Calculated properties

crystal & space group & system & theory & remark & result \\
\hline
Cl$_{2}$F$_{6}$Fe & R-3 & 3 GPa & SCAN+rVV10 & - & N(E) within ~0.2 eV of E$_{F}$ 0.575 states/eV per atom; spin polarisation of the electronic states near the Fermi level 99.99 %; largest single-site spin moment (m$_{max}$) 2.337 μB \\
palladium(100) grown on Cs$_{2}$HgO$_{2}$(001) & - & - & r2SCAN+rVV10 & this method failed a lab check: work of separation & interfacial work of separation 0.474 J/m^2 \\
AgAu$_{9}$Mg$_{2}$ & P4/mmm & - & DFT (r2SCAN) & - & electric field gradient (EFG) V$_{zz}$ at magnesium nuclei -0.03 ×10²¹ V/m²; electric field gradient (EFG) V$_{zz}$ at silver nuclei 0.48 ×10²¹ V/m²; asymmetry parameter of the electric field gradient at Ag 0.00 \\
barium tetragermanate-type BaO$_{9}$Si$_{4}$ & P321 & - & DFT (r2SCAN) & - & Δa/a$_{0}$ in percent at a ΔV/V$_{0}$ of 1% 0.34; percent expansion of the c axis for 1% volume expansion 0.31 \\
Ca11(CN2)2N6 & P42/mnm & - & DFT (r2SCAN) & - & compression modulus 76 GPa \\
S$_{3}$Se$_{2}$TeZn$_{6}$ & R3m & +1.5% shear deformation between [0001] and [1-100] & hybrid DFT (HSE06) & - & mean nearest-neighbour (NN) spacing 2.400 Å; smallest first-neighbour distance of zinc 2.333 Å; maximum first-shell bond length around zinc 2.655 Å \\
CuFeO$_{3}$(10-11) surface & R-3 & outermost layer O, subsurface Cu, O and Fe & r2SCAN+U & - & Cu magnetic moment (topmost sites, within atomic spheres) 0.57 μB; Fe magnetic moment (topmost sites, within atomic spheres) 3.09 μB \\
Co$_{2}$MnSn(110) grown on cubic carbon(110) & - & - & r2SCAN+rVV10 & - & minimum atom–atom distance between film and substrate 1.88 Å \\
Ba$_{3}$PSb & P2$_{1}$/c & - & DFT (r2SCAN) & - & temperature coefficient of the conduction band edge at 300 K (fixed lattice) -0.20 meV/K; CBM ZPR (fixed lattice) -40 meV; CBM renormalization at 300 K without thermal expansion -83 meV \\
Cl$_{8}$Cu$_{2}$MnPb & P-1 & - & hybrid DFT (HSE06) & - & largest magnitude of the magnetisation integrated over one Mn-centred atomic sphere 4.15 μB; largest magnitude of the magnetisation integrated over one Cu-centred atomic sphere 0.56 μB \\
F$_{2}$O$_{4}$SeSr$_{2}$ & C2/c & - & DFT (r2SCAN) & without LO-TO splitting & highest phonon wavenumber at q = 0 (without LO–TO splitting) 890 cm-1 \\
Cu$_{2}$Sc & I4/mmm & - & DFT (r2SCAN) & - & scandium 3d density of states at the Fermi energy per eV per scandium atom 0.53; copper 3d density of states at the Fermi energy per eV per copper atom 0.042 \\